DFT results

According to r2SCAN, Ni2IrSn4 (space group C2/m) has a volume of the conventional unit cell of 260.0 Å³, a number of formula units Z of 2 and a volume per atom of 18.57 Å³. At the r2SCAN level, Mn7SiO12 (space group I41/acd) shows a unit cell volume (Z = 8) of 1669 Å³ and a volume per atom of 10.43 Å³. According to rev-vdW-DF2, Te3O5Se4 (space group Amm2) has a cell volume of 558.2 Å³ and a number of formula units Z of 2. At the rev-vdW-DF2 level, NaKInGaF6 (space group F-43m) shows a unit-cell volume of 594.9 Å³ and a number of formula units Z of 4. At the r2SCAN level, Mg5Ga4Sn (space group P4/mmm) shows a cell volume V of 195.3 Å³, a number of formula units Z of 1 and a volume per atom of 19.53 Å³. At the HSE06+D3 level, KAlGe2O6 (space group P-31m) shows a volume of the conventional unit cell of 131.8 Å³ and a number of atoms in the cell of 10. According to optB88-vdW, Ge3Sn3N8 (space group Pm) has a volume of the conventional unit cell of 210.1 Å³, a number of formula units Z of 1 and a volume per atom of 15.01 Å³. According to r2SCAN+rVV10, RbBi4S6 (space group Cmcm) has a cell volume (Z = 4) of 1182 Å³. According to PBEsol, Y2Co2In (space group Immm) has a unit cell volume (Z = 2) of 190.5 Å³. According to r2SCAN, KCrOsO6 (space group P312) has a cell volume (Z = 1) of 132.6 Å³. At the r2SCAN level, Mn8Sn (space group I4/mmm) shows a volume of the unit cell of 208.0 Å³ and a number of atoms in the cell of 18. At the PBE level, VWGe4 (space group P4/mmm) shows a cell volume V of 90.67 Å³, a number of formula units Z of 1 and a volume per atom of 15.11 Å³.